monoclinic NaSbS2 by HSE → ΔEf -0.73 eV per atom
Cs2PbSb2 (cesium lead antimonide) (space group Ibam) by DFT-LDA (remark: doubtful: it includes the strain energy of another functional's geometry) → ΔEf -0.29 eV per atom
Na2SrPbBr6 (sodium strontium lead bromide) (space group R3) by r2SCAN+SOC → ΔEf -1.83 eV per atom
Ni-Ag-In compound NiAgIn4 (space group P4/mmm) by r²SCAN → ΔEf -0.12 eV per atom